Computed values

Task: estimate the PBE result for Nd2MgO2Se2 [P42/nmc].
Answer: volume of the unit cell (Z = 2) 299.6 Å³

Q: What does r²SCAN give for ZnMg₃SeS₃ [Pmm2, no. 25]?
A: The unit cell volume (8 atoms) is 181.8 Å³.

Task: estimate the r²SCAN result for Ag [Fm-3m].
Answer: unit cell volume (4 atoms) 69.21 Å³

Q: What does PBEsol give for AuBi₄ [Ccce, no. 68]?
A: The volume of the unit cell (Z = 4) is 581.3 Å³ and the volume per atom is 29.07 Å³.